MgCdS2 in P4/mmm / DFT-PBEsol / unit cell volume 74.84 Å³ / number of formula units Z 1
PdAu3 in P6_3/mmc, hexagonal / DFT-PBEsol / volume of the unit cell 130.9 Å³ / number of formula units Z 2 / volume per atom 16.36 Å³
NaYSe2 in R-3m / PET-OMAD-S (machine-learned potential) / cell volume V (hexagonal axes, 12 atoms) 299.6 Å³
HfZrPt2Pd4 in P4/mmm, tetragonal / DFT-PBEsol / cell volume 125.0 Å³ / number of atoms in the cell 8
CaAgO2 in C2/m, monoclinic / SevenNet-l3i5 (machine-learned potential) / unit-cell volume 223.0 Å³ / number of atoms in the cell 16
TaSi in Immm, orthorhombic / optB88-vdW / unit cell volume 133.1 Å³ / number of formula units Z 4
CaZnGa3 in I-4m2, tetragonal / OFR2 / cell volume V (10 atoms) 185.9 Å³
CSe2 in Cmce / PET-OMat-S+D3(BJ) (machine-learned potential) (remark: doubtful: it relaxed to a cell whose proportions differ from the given one's by over 8%) / unit cell volume 339.6 Å³ / number of atoms in the cell 12
ScF3 in P6/mmm / DFT-r2SCAN / unit cell volume (12 atoms) 214.2 Å³
CuGaIBr3 in P1, triclinic / r2SCAN+rVV10 / unit cell volume 179.8 Å³ / number of atoms in the cell 6
hexagonal Sc3In / vdW-DF-cx / cell volume V 179.0 Å³ / number of formula units Z 2 / volume per atom 22.38 Å³
NaEuTlSn in F-43m, cubic / DFT-r2SCAN / cell volume V (Z = 4) 457.6 Å³ / volume per atom 28.60 Å³